{"compound": "Sr2AgBi", "space_group": "Fm-3m", "method": "r²SCAN+rVV10", "enthalpy of formation [eV/atom]": -0.72}
{"compound": "La2GeCl2", "space_group": "P-3m1", "method": "r²SCAN+rVV10", "shear modulus G [GPa]": 21, "Young's modulus [GPa]": 53}
{"compound": "Cs2LiNd(BO3)2", "space_group": "Pbcm", "method": "DFT (r2SCAN)", "electron density-of-states effective mass [m_e]": 1.9, "NC (300 K) [per cm³]": 6.6e+19, "energy separation between the two lowest conduction bands [eV]": 0.05, "effective hole mass [m_e]": 5.3, "density-of-states mass md* for holes [m_e]": 6.0, "effective DOS Nv (T = 300 K) [per cm³]": 3.7e+20}
{"compound": "Sc5Rh6In", "space_group": "Cmmm", "method": "DFT (r2SCAN)", "⟨q_Bader⟩(Sc) [e]": 1.58, "⟨q_Bader⟩(Rh) [e]": -1.38, "⟨q_Bader⟩(In) [e]": 0.38}
{"compound": "NiAu5Zn6", "space_group": "Immm", "method": "DFT (r2SCAN)", "wavelength of the reflectance dip [nm]": 530, "R_min at the reflectivity dip [%]": 58}
{"compound": "K4GeSiSe6", "space_group": "P1", "method": "r²SCAN+rVV10", "electric field gradient (EFG) Vzz at germanium nuclei [×10²¹ V/m²]": -7.80, "EFG asymmetry parameter η at the Ge site": 0.79, "magnitude of e²qQ/h at the Ge site [MHz]": 36.9, "frequency of the uppermost Ge NQR line [MHz]": 5.83, "electric field gradient (EFG) Vzz at silicon nuclei [×10²¹ V/m²]": -2.95, "EFG asymmetry parameter η at the Si site": 0.91}
{"compound": "Ti4RhC2S", "space_group": "P-6m2", "method": "DFT (r2SCAN)", "enthalpy of formation [eV/atom]": -1.09}
{"compound": "Y2SiS", "space_group": "C2/m", "method": "hybrid DFT (HSE06)", "calculated bandgap [eV]": 0.00}
{"compound": "Y3BiO6", "space_group": "Cmc21", "system": "electrons", "method": "HSE06 + SOC", "peak τ-scaled power factor σS²/τ at 300 K [×10¹⁰ W/(m K² s)]": 4.1, "peak τ-scaled power factor σS²/τ at 600 K [×10¹⁰ W/(m K² s)]": 11, "peak τ-scaled power factor σS²/τ at 900 K [×10¹⁰ W/(m K² s)]": 17}
{"compound": "Mg2CrTaO6", "space_group": "P21/m", "method": "r²SCAN+U", "elastic constant C44 [GPa]": 87.2, "elastic constant C55 [GPa]": 115, "elastic constant C66 [GPa]": 98.5, "elastic constant C15 [GPa]": 4.9, "elastic constant C25 [GPa]": 1.0, "elastic constant C35 [GPa]": 1.2}
{"compound": "Ca3Ni2Pd7", "space_group": "R-3m", "method": "DFT (r2SCAN)", "largest magnetic moment from the spin density integrated over an atomic sphere [Bohr magnetons]": 0.78}
{"compound": "gallium-III", "method": "r²SCAN+SOC", "calculated bandgap [eV]": 0.00, "experiment": "Ga (phase not stated): band gap = 0 eV (a metal, no gap)"}
{"compound": "Cu3Au-type Ag3Au", "method": "DFT (r2SCAN)", "remark": "metallic, and in good metals electrons carry most of the heat", "B/G ratio": 3.87, "longitudinal sound velocity [km/s]": 3.52, "S-wave velocity VS [km/s]": 1.54, "Debye sound velocity vD [km/s]": 1.74, "Debye temperature θD [K]": 200, "amorphous limit of the lattice thermal conductivity [W m-1 K-1]": 0.55}
{"compound": "Mg5Al2", "space_group": "Ibam", "method": "DFT (r2SCAN)", "bandwidth of hyperbolic dispersion [eV]": 0.00, "interband ε2 averaged over 800–2500 nm": 54}
{"compound": "Ti2AuAl2", "space_group": "P4/mbm", "method": "DFT (r2SCAN)", "electronic density of states N(EF) with SO coupling [per eV per atom]": 0.34}
{"compound": "cinnabar-type mercury selenide", "system": "under 2 GPa pressure", "method": "rev-vdW-DF2", "calculated bandgap [eV]": 0.51, "experiment": "HgSe (F-43m) at ambient pressure: band gap = 0.0 eV (zero-gap material)"}